Within HSE06 + SOC, holes in LiInGeO4 (Pnma) is found to have a S (300 K, doping 1e+18 cm⁻³) of 667 μV K⁻¹, a S (300 K, doping 1e+19 cm⁻³) of 469 μV K⁻¹, a S (300 K, doping 1e+20 cm⁻³) of 273 μV K⁻¹ and a S (300 K, doping 1e+21 cm⁻³) of 110 μV K⁻¹. The (01-12) surface plane of Zr2VFe3 (R-3m) (top layer half a layer of VFe, then Zr) was studied in r2SCAN meta-GGA, where its surface energy σ equals 2.4 J/m2. Within r2SCAN + SOC, TaMnPt2 (Pmmm) is found to have a magnetic anisotropy energy density of 1.55 MJ/m³. Sr3Pd4Ga2 (C2/m) was studied in r2SCAN meta-GGA, where its DOS at the Fermi level equals 0.47 per eV per atom. The (010) surface plane of Sr2Ir2Sn (C2/c) (9.1 Å film) was studied in DFT (PBEsol), where its computed band gap Eg equals 0.0 eV. LiCr2(PO4)3 (Cc) was studied in r2SCAN+U, where its E_hull equals 41 meV atom⁻¹ and its calculated density equals 3.15 g/cm3. Within r2SCAN+rVV10, the (10-10) surface plane of Ba4Ge3S9Cl2 (P63) (top layer S (out of BaS), then half a layer of Cl, Ba (out of BaS) and S, from the bulk band edges) is found to have a CBM depth below vacuum of 3.8 eV. Hf(SeO3)2 (R3) was studied in r2SCAN+rVV10, where its G equals 20.9 GPa, its E-modulus equals 50.7 GPa, its Poisson's ratio σ equals 0.21, its calculated density equals 5.25 g/cm3, its bulk modulus (K) equals 25.2 GPa and its universal elastic anisotropy index equals 1.5. Hf3Au2Al4 (C2/m) was studied in r2SCAN meta-GGA, where its closest Au–Al contact distance equals 2.53 Å and its closest Hf–Al contact distance equals 2.91 Å. VMnCo4Si2 (R-3m) was studied in r2SCAN meta-GGA, where its interband contribution to ε2 at 3 eV equals 34 and its interband contribution to ε2 at 5 eV equals 9.7. Sc2SiO4(CO3) (P-1) was studied in r2SCAN meta-GGA, where its VB1–VB2 splitting equals 0.22 eV. Within r2SCAN with HSE06 band edges, Cl on O's site in delafossite CuAlO2 (R-3m) is found to have a (0/+) charge transition level above the VBM of 3.36 eV and a (0/+) charge transition level below the CBM of 0.12 eV. Within r2SCAN meta-GGA, TaCoGe (F-43m) is found to have an εs of 27. Within r2SCAN meta-GGA, ScMg2Co (P4mm) is found to have a Re(ε) at 633 nm of -0.79 and an imaginary part of the dielectric constant at a wavelength of 633 nm of 16. CdZn3S3Te (Cm) was studied in DFT (PBEsol), where its softest optical mode frequency at q = 0 (negative if unstable) equals 25.73 cm^-1. Within HSE06 hybrid DFT, Na4Tb3PuS8 (R-3m) (remark: 4f levels left out) is found to have a computed band gap Eg of 2.7 eV.